Computed values

Compound & Symmetry & Method & Result \\
\hline
orthorhombic CaEuRh$_{2}$In$_{4}$ & Amm2, #38 & r2SCAN & plasma frequency ω$_{p}$ 3.64 eV; rms Fermi velocity ⟨v_F²⟩^(1/2) 4.49 ×10⁵ m/s; ρ·λ 17.8 ×10⁻¹⁶ Ω m²; ħω_p,min 2.88 eV; ω$_{p}$,max 4.31 eV; product of bulk resistivity and mean free path (ρ$_{0λ}$) along the optimal axis 11.9 ×10⁻¹⁶ Ω m² \\
tetragonal Hf$_{6}$MoPd & I4/mmm, #139 & r2SCAN & plasma frequency ω$_{p}$ 3.44 eV; rms Fermi velocity ⟨v_F²⟩^(1/2) 2.74 ×10⁵ m/s; ρ·λ 12.7 ×10⁻¹⁶ Ω m²; ħω_p,min 2.71 eV; ω$_{p}$,max 3.75 eV; product of bulk resistivity and mean free path (ρ$_{0λ}$) along the optimal axis 11.2 ×10⁻¹⁶ Ω m² \\
orthorhombic NbW$_{2}$Mo$_{3}$ & Cmmm, #65 & r2SCAN & plasma frequency ω$_{p}$ 6.83 eV; rms Fermi velocity ⟨v_F²⟩^(1/2) 8.08 ×10⁵ m/s; ρ·λ 9.24 ×10⁻¹⁶ Ω m²; ħω_p,min 6.59 eV; ω$_{p}$,max 7.03 eV; product of bulk resistivity and mean free path (ρ$_{0λ}$) along the optimal axis 8.59 ×10⁻¹⁶ Ω m² \\
Sc4Mg3Fe & P4/mmm & r2SCAN & plasma frequency ω$_{p}$ 3.28 eV; rms Fermi velocity ⟨v_F²⟩^(1/2) 3.64 ×10⁵ m/s; ρ·λ 18.7 ×10⁻¹⁶ Ω m²; ħω_p,min 1.02 eV; ω$_{p}$,max 3.95 eV; product of bulk resistivity and mean free path (ρ$_{0λ}$) along the optimal axis 13.2 ×10⁻¹⁶ Ω m² \\
Al4IrNiSc2 & Amm2 & r2SCAN & plasma frequency ω$_{p}$ 3.95 eV; rms Fermi velocity ⟨v_F²⟩^(1/2) 4.17 ×10⁵ m/s; ρ·λ 14.5 ×10⁻¹⁶ Ω m²; ħω_p,min 3.20 eV; ω$_{p}$,max 4.74 eV; product of bulk resistivity and mean free path (ρ$_{0λ}$) along the optimal axis 11.0 ×10⁻¹⁶ Ω m² \\
orthorhombic In$_{8}$GaSn$_{2}$ & Immm, #71 & r2SCAN & plasma frequency ω$_{p}$ 6.42 eV; rms Fermi velocity ⟨v_F²⟩^(1/2) 10.1 ×10⁵ m/s; ρ·λ 12.9 ×10⁻¹⁶ Ω m²; ħω_p,min 6.29 eV; ω$_{p}$,max 6.54 eV; product of bulk resistivity and mean free path (ρ$_{0λ}$) along the optimal axis 12.6 ×10⁻¹⁶ Ω m² \\
monoclinic PdGeAs$_{4}$ & P2$_{1}$/c, #14 & r2SCAN & plasma frequency ω$_{p}$ 2.77 eV; rms Fermi velocity ⟨v_F²⟩^(1/2) 5.49 ×10⁵ m/s; ρ·λ 39.9 ×10⁻¹⁶ Ω m²; ħω_p,min 2.22 eV; ω$_{p}$,max 3.38 eV; product of bulk resistivity and mean free path (ρ$_{0λ}$) along the optimal axis 28.6 ×10⁻¹⁶ Ω m² \\
tetragonal Ni$_{2}$Sb & P4/nmm, #129 & r2SCAN & plasma frequency ω$_{p}$ 5.05 eV; rms Fermi velocity ⟨v_F²⟩^(1/2) 4.67 ×10⁵ m/s; ρ·λ 9.64 ×10⁻¹⁶ Ω m²; ħω_p,min 4.73 eV; ω$_{p}$,max 5.20 eV; product of bulk resistivity and mean free path (ρ$_{0λ}$) along the optimal axis 9.04 ×10⁻¹⁶ Ω m² \\
orthorhombic NbV$_{2}$Ir & Ama2, #40 & r2SCAN & plasma frequency ω$_{p}$ 3.89 eV; rms Fermi velocity ⟨v_F²⟩^(1/2) 4.14 ×10⁵ m/s; ρ·λ 14.0 ×10⁻¹⁶ Ω m²; ħω_p,min 3.83 eV; ω$_{p}$,max 3.93 eV; product of bulk resistivity and mean free path (ρ$_{0λ}$) along the optimal axis 13.8 ×10⁻¹⁶ Ω m² \\
Zr4C2Bi & R-3m & r2SCAN & plasma frequency ω$_{p}$ 3.98 eV; rms Fermi velocity ⟨v_F²⟩^(1/2) 5.03 ×10⁵ m/s; ρ·λ 17.5 ×10⁻¹⁶ Ω m²; ħω_p,min 2.08 eV; ω$_{p}$,max 4.65 eV; product of bulk resistivity and mean free path (ρ$_{0λ}$) along the optimal axis 13.6 ×10⁻¹⁶ Ω m² \\
cubic BaPdAl & P2$_{1}$3, #198 & r2SCAN & plasma frequency ω$_{p}$ 3.01 eV; rms Fermi velocity ⟨v_F²⟩^(1/2) 3.91 ×10⁵ m/s; ρ·λ 23.2 ×10⁻¹⁶ Ω m² \\
tetragonal Sc$_{5}$Co$_{4}$Pt & P4/mmm, #123 & r2SCAN & plasma frequency ω$_{p}$ 4.54 eV; rms Fermi velocity ⟨v_F²⟩^(1/2) 5.98 ×10⁵ m/s; ρ·λ 15.9 ×10⁻¹⁶ Ω m²; ħω_p,min 4.20 eV; ω$_{p}$,max 4.69 eV; product of bulk resistivity and mean free path (ρ$_{0λ}$) along the optimal axis 14.7 ×10⁻¹⁶ Ω m² \\
tetragonal HfTaC$_{2}$ & P4/mmm, #123 & r2SCAN & plasma frequency ω$_{p}$ 6.62 eV; rms Fermi velocity ⟨v_F²⟩^(1/2) 8.73 ×10⁵ m/s; ρ·λ 10.0 ×10⁻¹⁶ Ω m²; ħω_p,min 6.44 eV; ω$_{p}$,max 6.97 eV; product of bulk resistivity and mean free path (ρ$_{0λ}$) along the optimal axis 9.16 ×10⁻¹⁶ Ω m² \\
orthorhombic YMgNi & Pmma, #51 & r2SCAN & plasma frequency ω$_{p}$ 3.04 eV; rms Fermi velocity ⟨v_F²⟩^(1/2) 3.34 ×10⁵ m/s; ρ·λ 19.5 ×10⁻¹⁶ Ω m²; ħω_p,min 2.22 eV; ω$_{p}$,max 3.79 eV; product of bulk resistivity and mean free path (ρ$_{0λ}$) along the optimal axis 12.3 ×10⁻¹⁶ Ω m² \\
tetragonal Y$_{2}$Sc$_{4}$Ge$_{3}$O$_{2}$ & I4/mmm, #139 & r2SCAN & plasma frequency ω$_{p}$ 2.10 eV; rms Fermi velocity ⟨v_F²⟩^(1/2) 2.65 ×10⁵ m/s; ρ·λ 32.2 ×10⁻¹⁶ Ω m²; ħω_p,min 1.21 eV; ω$_{p}$,max 2.43 eV; product of bulk resistivity and mean free path (ρ$_{0λ}$) along the optimal axis 24.3 ×10⁻¹⁶ Ω m² \\
orthorhombic LaRhAs$_{2}$ & Cmcm, #63 & r2SCAN & plasma frequency ω$_{p}$ 3.97 eV; rms Fermi velocity ⟨v_F²⟩^(1/2) 6.38 ×10⁵ m/s; ρ·λ 21.3 ×10⁻¹⁶ Ω m²; ħω_p,min 2.27 eV; ω$_{p}$,max 4.95 eV; product of bulk resistivity and mean free path (ρ$_{0λ}$) along the optimal axis 15.6 ×10⁻¹⁶ Ω m² \\